Computed values

We ran rev-vdW-DF2 on monoclinic SnPt2Se6 [C2/m, monoclinic] and found that its unit-cell volume (Z = 2) is 423.1 Å³.
We ran GGA-PBEsol on cubic SrCaAl4O8 [F-43m, cubic] and found that its unit-cell volume is 626.3 Å³ and its number of formula units Z is 4.
We ran GGA-PBEsol on rhombohedral LiVSe2 [R-3m, rhombohedral] and found that its unit-cell volume (hexagonal axes, Z = 3) is 215.3 Å³.
When HfAl2F8 [C2/m] is calculated with GGA-PBEsol, the unit-cell volume (Z = 2) is 299.8 Å³ and the volume per atom is 13.63 Å³.
When tetragonal Ti2RuNi2Al5 [P4/mmm, tetragonal] is calculated with MACE-MPA-0 (machine-learned potential), the unit-cell volume (Z = 1) is 141.1 Å³.
When U3P2S4 [Pmmn] is calculated with r²SCAN, the unit-cell volume is 367.0 Å³ and the number of atoms in the cell is 18.
When Ba4ZrTa3O12 [R-3m] is calculated with MACE-MPA-0 (machine-learned potential), the unit-cell volume (hexagonal axes) is 923.9 Å³ and the number of formula units Z is 3.
We ran MACE-MPA-0 (machine-learned potential) on FePd2Al3 [P-3m1] (remark: not the ground state) and found that its unit-cell volume (Z = 1) is 80.67 Å³.
We ran r2SCAN+rVV10 on trigonal HgSnI2 [P-3m1, trigonal] and found that its unit-cell volume (Z = 2) is 379.4 Å³ and its volume per atom is 47.43 Å³.
We ran r²SCAN on tetragonal Mn2P [I4/mcm, tetragonal] and found that its unit-cell volume is 126.9 Å³ and its number of atoms in the cell is 12.
We ran GFN1-xTB (tight binding) on SnGe3Si6 [R3m] and found that its unit-cell volume (hexagonal axes, 30 atoms) is 706.4 Å³.
We ran r2SCAN+rVV10 on AcPdScTe3 [P21/m] and found that its unit-cell volume (Z = 2) is 338.6 Å³ and its volume per atom is 28.22 Å³.